Calculations on holes in wolframite-type ScTaO4 (space group P2/c, monoclinic) with r²SCAN + spin-orbit coupling yield a highest power factor normalised by the relaxation time at 300 K of 21 ×10¹⁰ W/(m K² s), a highest power factor normalised by the relaxation time at 600 K of 38 ×10¹⁰ W/(m K² s) and a highest power factor normalised by the relaxation time at 900 K of 43 ×10¹⁰ W/(m K² s).
With HSE06 + spin-orbit coupling, we obtain for electrons in monoclinic ordered WSe0.5S1.5 (space group Pm, monoclinic) a highest power factor normalised by the relaxation time at 300 K of 17 ×10¹⁰ W/(m K² s), a highest power factor normalised by the relaxation time at 600 K of 52 ×10¹⁰ W/(m K² s) and a highest power factor normalised by the relaxation time at 900 K of 88 ×10¹⁰ W/(m K² s).
With HSE06 + spin-orbit coupling, we obtain for holes in 2H-MoSeS (space group P63mc, hexagonal) a highest power factor normalised by the relaxation time at 300 K of 3.8 ×10¹⁰ W/(m K² s), a highest power factor normalised by the relaxation time at 600 K of 12 ×10¹⁰ W/(m K² s) and a highest power factor normalised by the relaxation time at 900 K of 25 ×10¹⁰ W/(m K² s).
Calculations on electrons in monoclinic Cu2 Sc1 Te4 Y1 (space group P2/m, monoclinic) with r²SCAN + spin-orbit coupling (remark: The undoped crystal's own electrons and holes change the coefficient by 10 μV/K or more up to 10¹⁸ per cm³ at 300 K, up to 10¹⁹ at 600 K and up to 10²⁰ at 900 K, and the second set's often at heavier doping and lower temperature too. Those values, of which some even have their sign reversed, hang on the gap, and on giving electrons and holes the same relaxation time. r2SCAN usually makes a gap too narrow. HSE06 gives these bands a gap of 0.49 eV) yield a highest power factor normalised by the relaxation time at 300 K of 12 ×10¹⁰ W/(m K² s), a highest power factor normalised by the relaxation time at 600 K of 32 ×10¹⁰ W/(m K² s) and a highest power factor normalised by the relaxation time at 900 K of 48 ×10¹⁰ W/(m K² s).
With r²SCAN + spin-orbit coupling, we obtain for holes in rhombohedral Ba3 Se8 V2 (space group R-3m, rhombohedral) (remark: The undoped crystal's own electrons and holes change the coefficient by 10 μV/K or more up to 10¹⁸ per cm³ at 900 K, and the second set's often at heavier doping and lower temperature too. Those values hang on the gap, and on giving electrons and holes the same relaxation time. r2SCAN usually makes a gap too narrow. HSE06 gives these bands a gap of 1.50 eV) a (S²σ/τ)_max at T = 300 K subject to abs(S) ≥ 100 μV/K of 6.0 ×10¹⁰ W/(m K² s) and a (S²σ/τ)_max at T = 600 K subject to abs(S) ≥ 100 μV/K of 19 ×10¹⁰ W/(m K² s).
Calculations on holes in LiClO4 (space group Pnma) with r²SCAN + spin-orbit coupling yield a highest power factor normalised by the relaxation time at 300 K of 15 ×10¹⁰ W/(m K² s), a highest power factor normalised by the relaxation time at 600 K of 22 ×10¹⁰ W/(m K² s) and a highest power factor normalised by the relaxation time at 900 K of 23 ×10¹⁰ W/(m K² s).
Calculations on holes in CdSb2 (space group I4122) with r²SCAN + spin-orbit coupling (remark: The undoped crystal's own electrons and holes change the coefficient by 10 μV/K or more up to 10¹⁸ per cm³ at 300 K, up to 10¹⁹ at 600 K and up to 10²⁰ at 900 K, and the second set's often at heavier doping and lower temperature too. Those values, of which some even have their sign reversed, hang on the gap, and on giving electrons and holes the same relaxation time. r2SCAN usually makes a gap too narrow. HSE06 gives these bands a gap of 0.34 eV) yield a highest power factor normalised by the relaxation time at 300 K of 25 ×10¹⁰ W/(m K² s), a highest power factor normalised by the relaxation time at 600 K of 60 ×10¹⁰ W/(m K² s) and a highest power factor normalised by the relaxation time at 900 K of 78 ×10¹⁰ W/(m K² s).
Calculations on electrons in orthorhombic Ba3 Ge2 Mg1 (space group Ibam, orthorhombic) with r²SCAN + spin-orbit coupling (remark: The undoped crystal's own electrons and holes change the coefficient by 10 μV/K or more up to 10¹⁹ per cm³ at 600 K and up to 10²⁰ at 900 K, and the second set's often at heavier doping and lower temperature too. Those values hang on the gap, and on giving electrons and holes the same relaxation time. r2SCAN usually makes a gap too narrow. HSE06 gives these bands a gap of 0.46 eV) yield a (S²σ/τ)_max at T = 300 K subject to abs(S) ≥ 100 μV/K of 2.7 ×10¹⁰ W/(m K² s) and a (S²σ/τ)_max at T = 600 K subject to abs(S) ≥ 100 μV/K of 19 ×10¹⁰ W/(m K² s).
With r²SCAN + spin-orbit coupling, we obtain for electrons in monoclinic Al1 Ba1 O5 Ta1 (space group C2/c, monoclinic) a highest power factor normalised by the relaxation time at 300 K of 26 ×10¹⁰ W/(m K² s), a highest power factor normalised by the relaxation time at 600 K of 40 ×10¹⁰ W/(m K² s) and a highest power factor normalised by the relaxation time at 900 K of 51 ×10¹⁰ W/(m K² s).
With r²SCAN + spin-orbit coupling, we obtain for electrons in tetragonal ordered ZnSn0.5Si0.5As2 (space group I-4, tetragonal) a (S²σ/τ)_max at T = 300 K subject to abs(S) ≥ 100 μV/K of 3.2 ×10¹⁰ W/(m K² s) and a (S²σ/τ)_max at T = 600 K subject to abs(S) ≥ 100 μV/K of 27 ×10¹⁰ W/(m K² s).
With HSE06 + spin-orbit coupling, we obtain for holes in monoclinic Hg1 O7 P2 Pd1 (space group C2/c, monoclinic) (remark: The holes are so heavy that they may hop rather than move in bands, which the calculation assumes) a highest power factor normalised by the relaxation time at 300 K of 12 ×10¹⁰ W/(m K² s), a highest power factor normalised by the relaxation time at 600 K of 14 ×10¹⁰ W/(m K² s) and a highest power factor normalised by the relaxation time at 900 K of 12 ×10¹⁰ W/(m K² s).
Calculations on electrons in orthorhombic Ca1 Li1 N1 (space group Pnma, orthorhombic) with r²SCAN + spin-orbit coupling yield a highest power factor normalised by the relaxation time at 300 K of 2.3 ×10¹⁰ W/(m K² s), a highest power factor normalised by the relaxation time at 600 K of 6.4 ×10¹⁰ W/(m K² s) and a highest power factor normalised by the relaxation time at 900 K of 13 ×10¹⁰ W/(m K² s).